gamma-TiCu (P4/nmm, tetragonal), -1.5% biaxial strain in the (110) plane; DFT-HSE06; min. optical phonon freq. at Γ (imag. as negative) 179.9 cm-1
KO (P63/mmc, hexagonal); DFT-PBEsol; min. optical phonon freq. at Γ (imag. as negative) 78.92 cm-1; mean electronic dielectric constant ε∞ 2.665; orientationally averaged refractive index in the long-wavelength limit 1.633; birefringence (ne − no) 0.053
LaScGa2 (P4/mmm, tetragonal), -0.5% uniaxial strain along [001]; PET-MAD-S 1.6 (machine-learned potential); min. optical phonon freq. at Γ (imag. as negative) 73.01 cm-1
GaBrI2 (Cm, monoclinic), on the lattice of AlBrI2; PET-OMAD-S+D3(BJ) (machine-learned potential); min. optical phonon freq. at Γ (imag. as negative) 31.81 cm-1
MoN2 (P63/mmc, hexagonal), at 10 GPa; DFT-PBEsol; min. optical phonon freq. at Γ (imag. as negative) 162.0 cm-1; direction-averaged lattice contribution to the thermal conductivity at 300 K 145.3 W/mK; phonon thermal conductivity perpendicular to the c-axis at 300 K 140.2 W/mK; c-axis phonon thermal conductivity κph at T = 300 K 155.6 W/mK; mean phonon thermal conductivity κph at 300 K, excluding phonon-isotope scattering 212.9 W/mK
FrBr2 (C2/m, monoclinic); DFT-HSE06; min. optical phonon freq. at Γ (imag. as negative) 13.57 cm-1
Ba2Rh2Zn (R-3m, rhombohedral), -1.6% biaxial strain in the (0001) plane; DFT-PBEsol; min. optical phonon freq. at Γ (imag. as negative) 27.78 cm-1
SiCl3Br (Pmn21, orthorhombic); HSE06+D3(BJ); min. optical phonon freq. at Γ (imag. as negative) 30.81 cm-1
GeO (Pmn21); rVV10; min. optical phonon freq. at Γ (imag. as negative) 87.21 cm-1
CsLiSO4 (F-43m, cubic); AM05; min. optical phonon freq. at Γ (imag. as negative) 48.93 cm-1; mean electronic dielectric constant ε∞ 2.319; orientationally averaged refractive index in the long-wavelength limit 1.523; birefringence (ne − no) 0.000
Zn3HgS3Te (Pmm2), on the lattice of Cd3HgS3Te; DFT-PBEsol; min. optical phonon freq. at Γ (imag. as negative) 22.20 cm-1
BaAg2As2 (P4/mmm); DFT-PBEsol; min. optical phonon freq. at Γ (imag. as negative) 75.69 cm-1
HgIn4As4S (R3m, rhombohedral); DFT-r2SCAN; min. optical phonon freq. at Γ (imag. as negative) 20.51 cm-1
Ta4Nb3 (I4/mmm, tetragonal); DFT-HSE06; min. optical phonon freq. at Γ (imag. as negative) 42.34 cm-1
Fr2TlScCl6 (Fm-3m, cubic); PBE0-1/3; min. optical phonon freq. at Γ (imag. as negative) -28.35 cm-1
Bi4Sb2S3 (P-3m1), +2.25% biaxial strain in the (0001) plane; DFT (LDA); min. optical phonon freq. at Γ (imag. as negative) -65.51 cm-1
Cd3ZnS3Te (Pm), +1% biaxial strain in the (010) plane; DFT-r2SCAN; min. optical phonon freq. at Γ (imag. as negative) 43.01 cm-1
TlAlNP (Pmc21); DFT-r2SCAN; min. optical phonon freq. at Γ (imag. as negative) 49.24 cm-1
MgLaNi2Zn2 (P-3m1, trigonal); DFT-r2SCAN; min. optical phonon freq. at Γ (imag. as negative) 71.43 cm-1
ordered Mo0.5W0.5O3 (P4/n, tetragonal); DFT-HSE06; min. optical phonon freq. at Γ (imag. as negative) -225.0 cm-1
ordered InSb0.5As0.5 (P-4m2, tetragonal); DFT-r2SCAN; min. optical phonon freq. at Γ (imag. as negative) 45.89 cm-1; direction-averaged lattice contribution to the thermal conductivity at 300 K 13.55 W/mK; phonon thermal conductivity perpendicular to the c-axis at 300 K 14.06 W/mK; c-axis phonon thermal conductivity κph at T = 300 K 12.53 W/mK; mean phonon thermal conductivity κph at 300 K, excluding phonon-isotope scattering 13.60 W/mK
Ti2Sn3S4Se6 (P3m1); rVV10; min. optical phonon freq. at Γ (imag. as negative) -79.47 cm-1
CaAgSeCl (R-3m, rhombohedral); PET-OMat-S+D3(BJ) (machine-learned potential); min. optical phonon freq. at Γ (imag. as negative) 47.56 cm-1
MgPt3Ag2 (P-3m1, trigonal); DFT-HSE06; min. optical phonon freq. at Γ (imag. as negative) 64.33 cm-1
NaO3 (P21, monoclinic), +0.5% uniaxial strain along [001]; DFT-r2SCAN; min. optical phonon freq. at Γ (imag. as negative) 81.75 cm-1
Ta2W3Ge (R-3m, rhombohedral); DFT-PBEsol; min. optical phonon freq. at Γ (imag. as negative) 102.6 cm-1; phonon-induced electrical resistivity parallel to the basal plane at 300 K 22.61 μΩ-cm; c-axis resistivity due to electron-phonon scattering at 300 K 19.92 μΩ-cm; electron-phonon mass enhancement parameter λ 0.181; electron mean free path λ (300 K) 12.93 nm
BCl3 (P63/m, hexagonal), at 3 GPa; PET-OMat-S+D3(BJ) (machine-learned potential); min. optical phonon freq. at Γ (imag. as negative) 42.83 cm-1
Lu2ZrRh (P4/mmm, tetragonal); PET-OMat-S (machine-learned potential); min. optical phonon freq. at Γ (imag. as negative) 65.44 cm-1
Li2RaSiS4 (I-42m, tetragonal); DFT-r2SCAN; min. optical phonon freq. at Γ (imag. as negative) 81.74 cm-1; mean electronic dielectric constant ε∞ 4.185; orientationally averaged refractive index in the long-wavelength limit 2.046; birefringence (ne − no) 0.018
Na2LiPb (F-43m, cubic); DFT (LDA); min. optical phonon freq. at Γ (imag. as negative) 107.2 cm-1
NaAg3ZrS4 (P-43m, cubic); DFT-r2SCAN; min. optical phonon freq. at Γ (imag. as negative) 37.48 cm-1; mean electronic dielectric constant ε∞ 4.761; orientationally averaged refractive index in the long-wavelength limit 2.182; birefringence (ne − no) 0.000
ScTaO4 (Cmmm, orthorhombic); MACE-MPA-0 (machine-learned potential); min. optical phonon freq. at Γ (imag. as negative) 16.43 cm-1